DFT results

Formula  Symmetry  Functional  Result
Mg23Ga6  Fm-3m  DFT-r2SCAN  average Bader volume of Mg 13.8 Å3; average Bader volume of Ga 53.5 Å3
Hf2RhPt  Pmc2_1  DFT-r2SCAN  average Bader volume of Hf 13.5 Å3; average Bader volume of Rh 21.9 Å3; average Bader volume of Pt 23.9 Å3
C20H12CuN2O4  C2/c  r²SCAN+rVV10  average Bader volume of N 12.3 Å3; average Bader volume of H 6.0 Å3; average Bader volume of Cu 11.0 Å3; average Bader volume of C 10.1 Å3; average Bader volume of O 16.8 Å3
Rh2CuAl3  P4/mmm  DFT-r2SCAN  average Bader volume of Rh 22.0 Å3; average Bader volume of Cu 17.3 Å3; average Bader volume of Al 5.8 Å3
Sc4RhGa2Al  R-3m  DFT-r2SCAN  average Bader volume of Sc 11.6 Å3; average Bader volume of Rh 27.1 Å3; average Bader volume of Ga 24.1 Å3; average Bader volume of Al 24.8 Å3
Sc2GaB2  Cmmm  DFT-r2SCAN  average Bader volume of Sc 10.4 Å3; average Bader volume of Ga 21.5 Å3; average Bader volume of B 12.1 Å3
Ta4NbRu  Cmmm  DFT-r2SCAN  average Bader volume of Ta 16.6 Å3; average Bader volume of Nb 15.9 Å3; average Bader volume of Ru 19.9 Å3
Sc4AuCBi  Cmcm  DFT-r2SCAN  average Bader volume of Sc 11.8 Å3; average Bader volume of Au 39.0 Å3; average Bader volume of C 16.6 Å3; average Bader volume of Bi 40.8 Å3